CuRu2W in No. 47 by PET-MAD-S 1.6 (machine-learned potential) => volume of the unit cell (4 atoms) 54.62 Å³, volume per atom 13.66 Å³
SrH4O2BrCl in No. 8 by PBEsol => cell volume (Z = 2) 328.0 Å³, volume per atom 18.22 Å³
L11 CuPt in No. 166 by MACE-MPA-0 (machine-learned potential) => cell volume (hexagonal axes) 83.93 Å³, number of atoms in the cell 6, volume per atom 13.99 Å³
Cu (copper) by PET-OMAD-S (machine-learned potential) => unit-cell volume 45.27 Å³, number of atoms in the cell 4
TiZrGe in No. 139 by r²SCAN => unit cell volume 217.1 Å³, number of atoms in the cell 12
wurtzite AlSb in P63mc by SevenNet-l3i5+D3(BJ) (machine-learned potential) => cell volume 116.7 Å³, number of atoms in the cell 4, volume per atom 29.16 Å³
CsCaBi in P4/nmm by r²SCAN => conventional cell volume 273.8 Å³, number of formula units Z 2, volume per atom 45.64 Å³
LaInAsN in P63mc by HSE06 => conventional cell volume (Z = 2) 181.0 Å³, volume per atom 22.63 Å³
cubic dicadmium stannate by SevenNet-l3i5 (machine-learned potential) => volume of the conventional unit cell 812.2 Å³, number of atoms in the cell 56
CSi3 in No. 51 by PBE => unit cell volume 126.1 Å³, number of formula units Z 2, volume per atom 15.77 Å³
AgKBr2 in No. 129 by PBEsol+D3(BJ) => unit-cell volume 237.2 Å³, number of formula units Z 2
Nb2LiNaO6 in No. 146 by PBEsol+D3(BJ)-ATM => cell volume V (hexagonal axes) 346.7 Å³, number of formula units Z 3